Task: estimate the DFT-r2SCAN result for α-MoSi2 (I4/mmm).
Answer: Tc with μ* = 0.10 0.00 K and Tc with μ* = 0.16 0.00 K

Task: estimate the DFT-r2SCAN result for LaPd2Al2 (P4/nmm).
Answer: Tc with μ* = 0.10 6.4 K and Tc with μ* = 0.16 4.2 K

Q: What does PBEsol with spin–orbit coupling give for B33 HfNi?
A: The Tc with μ* = 0.10 is 0.30 K and the Tc with μ* = 0.16 is 0.00 K.

Task: estimate the DFT-r2SCAN result for Rh2ZnIn (P4/mmm).
Answer: Tc with μ* = 0.10 0.00 K and Tc with μ* = 0.16 0.00 K

Q: What does DFT-r2SCAN give for HfTa2 (P63/mmc)?
A: The Tc with μ* = 0.10 is 9.4 K and the Tc with μ* = 0.16 is 6.7 K.

Task: estimate the DFT-r2SCAN result for YSn2 (Cmcm).
Answer: Tc with μ* = 0.10 0.72 K and Tc with μ* = 0.16 0.13 K

Task: estimate the PBEsol with spin–orbit coupling result for Bi-IV (Cmce).
Answer: Tc with μ* = 0.10 8.4 K and Tc with μ* = 0.16 6.8 K

Task: estimate the DFT-r2SCAN result for L12 Pt3Zn.
Answer: Tc with μ* = 0.10 2.2 K and Tc with μ* = 0.16 0.81 K

Q: What does PBEsol with spin–orbit coupling give for rock-salt CdTe (Fm-3m)?
A: The Tc with μ* = 0.10 is 5.3 K and the Tc with μ* = 0.16 is 3.6 K.

Q: What does DFT-r2SCAN give for CoGe2 (Cmce)?
A: The Tc with μ* = 0.10 is 0.00 K and the Tc with μ* = 0.16 is 0.00 K.

Q: What does PBEsol with spin–orbit coupling give for CaAu (Cmcm)?
A: The Tc with μ* = 0.10 is 0.20 K and the Tc with μ* = 0.16 is 0.00 K.